Calculated properties

- SrMgCu₂Ge₂ (P3̄m1): PET-OMAD-S (machine-learned potential) lowest Γ-point phonon frequency excluding acoustic modes (imaginary reported as negative) 84.80 cm⁻¹
- Ta₂TiSi₂C₅ (P3m1): DFT-PBEsol lowest Γ-point phonon frequency excluding acoustic modes (imaginary reported as negative) 48.75 cm⁻¹
- B₂PSb (R3m), -1% uniaxial strain along [11-20]: DFT-PBEsol (remark: doubtful: differences from other cells or methods may come from unequal k-meshes, smearings or other settings) lowest Γ-point phonon frequency excluding acoustic modes (imaginary reported as negative) 81.79 cm⁻¹
- Mg₂Y₃Al (P3̄m1): DFT-PBEsol lowest Γ-point phonon frequency excluding acoustic modes (imaginary reported as negative) 93.43 cm⁻¹, phonon-limited in-plane resistivity ρab at 300 K 52.97 micro-ohm cm, ρc (phonon-limited, 300 K) 55.07 micro-ohm cm, electron-phonon coupling constant λ 0.411, electron mean free path λ (300 K) 3.314 nm
- Ra₂LaPO₆ (Fm3̄m): PET-MAD-S 1.6 (machine-learned potential) lowest Γ-point phonon frequency excluding acoustic modes (imaginary reported as negative) 106.7 cm⁻¹
- In₃Al₂P₄Sb (R3m), +4.5% biaxial strain in the (0001) plane: DFT-r2SCAN lowest Γ-point phonon frequency excluding acoustic modes (imaginary reported as negative) 34.69 cm⁻¹
- GeAs₄STe₆ (P3̄m1): rVV10 lowest Γ-point phonon frequency excluding acoustic modes (imaginary reported as negative) -57.39 cm⁻¹
- WZnAl₂ (I4̄m2), at 5 GPa: PET-MAD-S 1.6 (machine-learned potential) lowest Γ-point phonon frequency excluding acoustic modes (imaginary reported as negative) 155.5 cm⁻¹
- NiLiZn₅ (P4/mmm): MACE-MPA-0 (machine-learned potential) lowest Γ-point phonon frequency excluding acoustic modes (imaginary reported as negative) 46.93 cm⁻¹
- MgPt₅ (Cmmm), -0.75% uniaxial strain along [100]: PET-OMAD-S (machine-learned potential) lowest Γ-point phonon frequency excluding acoustic modes (imaginary reported as negative) 93.81 cm⁻¹
- ScSnIO₆ (P312), +2.4% biaxial strain in the (0001) plane, other dimensions held: DFT-PBEsol lowest Γ-point phonon frequency excluding acoustic modes (imaginary reported as negative) 33.94 cm⁻¹
- cassiterite (stannic oxide), -0.8% uniaxial strain along [110]: DFT-PBEsol lowest Γ-point phonon frequency excluding acoustic modes (imaginary reported as negative) 99.53 cm⁻¹
- Hf₅BN₄ (I4/m), at 6 GPa: DFT-r2SCAN lowest Γ-point phonon frequency excluding acoustic modes (imaginary reported as negative) 131.1 cm⁻¹
- NiAs-type palladium monotelluride, +2.4% biaxial strain in the (10-10) plane: PET-MAD-S 1.6 (machine-learned potential) lowest Γ-point phonon frequency excluding acoustic modes (imaginary reported as negative) 60.10 cm⁻¹
- indium(I) selenide (P3̄m1), -1.5% biaxial strain in the (11-20) plane, other dimensions held: MACE-MPA-0 (machine-learned potential) lowest Γ-point phonon frequency excluding acoustic modes (imaginary reported as negative) 66.79 cm⁻¹
- Cs₂SnCl₂I₂ (I4/mmm), +1.6% biaxial strain in the (100) plane, other dimensions held: DFT-HSE06 lowest Γ-point phonon frequency excluding acoustic modes (imaginary reported as negative) -99.09 cm⁻¹